DFT results

Compound & Space group & System & Functional & Remark & Result \\
\hline
Zn$_{2}$As$_{2}$O$_{7}$ (zinc pyroarsenate) & #15 & - & r²SCAN & - & cell volume per atom 12 Å³ per atom \\
Zn$_{2}$VIO$_{7}$ & #7 & - & r²SCAN & - & elastic modulus c$_{46}$ -1.7 GPa \\
Y$_{2}$Si$_{2}$O$_{7}$ (110) with a Sn (100) overlayer & - & - & r²SCAN+rVV10 & - & vertical distance across the interface 2.45 Å \\
TiNbCo$_{2}$ & #123 & - & r²SCAN & - & net magnetic moment μ 0.7 μB per atom \\
Ba$_{3}$Pt$_{4}$As$_{4}$ & #71 & - & r²SCAN & - & Ba 5d PDOS at E$_{F}$ (states/eV/Ba atom) 0.19; Pt 5d PDOS at E$_{F}$ (states/eV/Pt atom) 0.33; As 4s PDOS at E$_{F}$ (states/eV/As atom) 0.030; As 4p PDOS at E$_{F}$ (states/eV/As atom) 0.41 \\
V$_{3}$SiN & #63 & - & r²SCAN & - & principal EFG component V$_{zz}$ at the Si site 2.27 ×10²¹ V/m²; asymmetry parameter of the electric field gradient at Si 0.95; principal EFG component V$_{zz}$ at the N site -1.25 ×10²¹ V/m²; asymmetry parameter of the electric field gradient at N 0.48; abs(C$_{Q}$) for N 0.619 MHz; highest NQR transition frequency for N 0.538 MHz \\
glassy Te$_{78}$As$_{22}$ & - & - & r²SCAN+rVV10 & a learned potential made the glass & mass per unit volume 5.543 g/cm3; average number of nearest neighbors per atom 2.37; average bond length 2.746 Å; formation energy 0.125 eV per atom \\
SrCaMg$_{2}$Ag$_{4}$ & #166 & - & r²SCAN & - & computed electronic band gap 0.0 eV \\
Ta2V3Mo3 & Immm & - & r²SCAN & - & principal EFG component V$_{zz}$ at the Ta site 5.56 ×10²¹ V/m²; asymmetry parameter of the electric field gradient at Ta 0.08; abs(C$_{Q}$) for Ta 426 MHz; highest NQR transition frequency for Ta 91.3 MHz \\
Zr$_{3}$PdS & #63 & - & r²SCAN & - & zirconium 4d occupation number per atom 3.1; occupied Zr 4d band centre relative to E$_{F}$ -2.33 eV; palladium 4d occupation number per atom 9.1; occupied Pd 4d band centre relative to E$_{F}$ -3.98 eV; sulfur 3p occupation number per atom 4.4; occupied S 3p band centre relative to E$_{F}$ -6.13 eV \\
α-cristobalite silica & #92 & - & r²SCAN & - & lowest optical-branch frequency at the BZ center (negative for an imaginary mode) 50.47 cm-1 \\
Ba3Ga2GeSi & Imm2 & - & r²SCAN & - & average interband ε₂ between 800 and 2500 nm 10 \\
SrPd$_{2}$GaSb & #129 & - & r²SCAN & - & cell volume per atom 22 Å³ per atom \\
InAlS3 & P61 & - & r²SCAN+rVV10 & - & net magnetic moment μ 0.0 μB per atom \\
glassy Si$_{0.56}$H$_{0.44}$ (ρ = 1.927 g/cm³) & - & - & r²SCAN with HSE06's shift & a learned potential made the glass; this method failed a lab check: refractive index & index of refraction at 633 nm 3.020 \\
Ti$_{3}$Cu$_{4}$Al & #25 & Pd replacing Cu (PdCu) (site 3 of 3), 1 in 16 & GGA-PBEsol & - & mean density of states in a window of roughly ±0.4 eV centred on E$_{F}$ 0.692 states/eV per atom \\